Calculated properties

Q: What does r2SCAN meta-GGA give for ScNb2MoC3H (P3m1)?
A: The volume of the conventional unit cell is 88.96 Å³ and the number of formula units Z is 1.

Q: What does r2SCAN+rVV10 give for Rb9Mn2Sb2Cl7 (No. 139)?
A: The volume of the conventional unit cell (40 atoms) is 1374 Å³ and the volume per atom is 34.36 Å³.

Q: What does r2SCAN+D4 give for boron monoxide (No. 166)?
A: The volume of the conventional unit cell (hexagonal axes) is 454.7 Å³ and the number of formula units Z is 18.

Q: What does MS-PBEl give for Cu4Cd3SnBi4 (No. 215)?
A: The volume of the conventional unit cell (Z = 1) is 273.2 Å³.

Q: What does rev-vdW-DF2 give for K2Mo2Br5Cl3 (C2)?
A: The volume of the conventional unit cell (24 atoms) is 680.4 Å³.

Q: What does HISS give for CaPdSeO6 (No. 149)?
A: The volume of the conventional unit cell (Z = 1) is 106.1 Å³.

Task: estimate the r2SCAN+U result for 1T-MnO2 (P-3m1).
Answer: volume of the conventional unit cell 33.33 Å³ and number of formula units Z 1

Task: estimate the DFT-LDA result for Nb2CN (R-3m).
Answer: volume of the conventional unit cell (hexagonal axes) 127.9 Å³ and number of atoms in the cell 12

Q: What does r2SCAN meta-GGA give for Rb2HfIBr5 (No. 107)?
A: The volume of the conventional unit cell (18 atoms) is 654.1 Å³ and the volume per atom is 36.34 Å³.

Task: estimate the DFT-LDA result for Fe4GeSi3 (No. 146).
Answer: volume of the conventional unit cell (hexagonal axes) 259.4 Å³ and number of formula units Z 3

Task: estimate the r2SCAN meta-GGA result for LiAlSi2O6 (No. 15).
Answer: volume of the conventional unit cell 389.6 Å³, number of atoms in the cell 40 and volume per atom 9.740 Å³

Q: What does SevenNet-l3i5 (machine-learned potential) give for sodium chloride?
A: The volume of the conventional unit cell is 184.3 Å³ and the number of formula units Z is 4.